| Compound | Space group | Method | Result |
|---|---|---|---|
| ZnAg3La4 | Pmm2 | r²SCAN | net spin moment 0.13 Bohr magnetons per atom |
| V3W4Mo4 | C2/m | r²SCAN | orbital-resolved DOS at EF for V 3d (eV⁻¹ per V atom) 0.55; orbital-resolved DOS at EF for W 5d (eV⁻¹ per W atom) 0.27; orbital-resolved DOS at EF for Mo 4d (eV⁻¹ per Mo atom) 0.29 |